DFT results

According to r2SCAN, vanadium monoxide (VO) (Pmmn) has a ΔE = E(FM) − E(lowest order, noncollinear included) of 455 meV per magnetic atom.